Computed values

B₂Ga₄As₃Sb₃ (No. 156) was studied in DFT-LDA, where its formation energy equals 0.2 eV atom⁻¹.

Within PET-OMAD-S (machine-learned potential), CaAg₅ (No. 216) is found to have a formation energy of -0.2 eV atom⁻¹.